First-principles data

Within hybrid DFT (HSE06), 3C-silicon carbide [F-43m] (+4.5% uniaxial strain along [111]) is found to have a calculated minimum direct band gap of 5.375 eV. Measurements on unstrained SiC (3C, F-43m) find a smallest direct gap of 6.0 eV (298 K).

Within hybrid DFT (HSE06), half-Heusler ScNiSb [F-43m] (-0.5% biaxial strain in the (111) plane) is found to have a calculated minimum direct band gap of 1.665 eV.